{"compound": "Ra2NiTaO6", "space_group": "Fm-3m, cubic", "method": "r²SCAN+U", "N(EF) with SOC [per eV per atom]": 0.37}
{"compound": "Sr3P", "space_group": "R-3m, rhombohedral", "method": "r²SCAN+rVV10", "spectral position of the reflectivity minimum [nm]": 440, "reflectance at the dip [%]": 18}